Simulation summary

Crystal	Space group	Method	Unit-cell volume [Å³]	Number of formula units Z
BaAuAs	P-6m2	DFT (r2SCAN)	82.79	1